First-principles data

DFT (r2SCAN) gives NiCu3Zn4 (space group P4/mmm) an electric field gradient V_zz at Ni of 1.76 ×10²¹ V/m², an EFG asymmetry parameter η at the Ni site of 0.00, a magnitude of the Ni quadrupole coupling constant of 6.88 MHz and a frequency of the uppermost Ni NQR line of 3.44 MHz.